Calculations on MnLiCs2O4 in Cmc21, orthorhombic with r2SCAN+U yield a vibrational entropy (50 K) of 37.6 J/(mol K), a vibrational entropy (100 K) of 89.6 J/(mol K), a vibrational entropy (200 K) of 168.8 J/(mol K), a vibrational entropy (298 K) of 228.0 J/(mol K), a vibrational entropy (600 K) of 350.4 J/(mol K) and a vibrational entropy (1000 K) of 448.0 J/(mol K).